{"compound": "Al2Ga3InN6", "space_group": "No. 8", "method": "PET-OMAD-S+D3(BJ) (machine-learned potential)", "volume of the unit cell [Å³]": 276.0, "number of formula units Z": 2, "volume per atom [Å³]": 11.50}
{"compound": "RaSrBiSbO6", "space_group": "F-43m", "method": "DFT (PBEsol)", "unit cell volume [Å³]": 625.1, "number of formula units Z": 4, "volume per atom [Å³]": 15.63}
{"compound": "TiW2Ta2", "space_group": "No. 12", "method": "hybrid DFT (HSE06)", "unit cell volume (Z = 2) [Å³]": 167.7}
{"compound": "In3Al2As3Bi2", "space_group": "No. 160", "method": "DFT (r2SCAN)", "cell volume V (hexagonal axes) [Å³]": 896.4, "number of atoms in the cell": 30}
{"compound": "VS2", "space_group": "No. 164", "method": "rVV10", "unit cell volume (3 atoms) [Å³]": 52.51}
{"compound": "Al3InAs2Sb2", "space_group": "No. 25", "method": "DFT-LDA", "cell volume (8 atoms) [Å³]": 211.1}
{"compound": "AlHTe", "space_group": "No. 148", "method": "DFT (r2SCAN)", "unit-cell volume (hexagonal axes, Z = 18) [Å³]": 1372}
{"compound": "WHfB2", "space_group": "No. 38", "method": "DFT (r2SCAN)", "unit cell volume [Å³]": 90.98, "number of formula units Z": 2}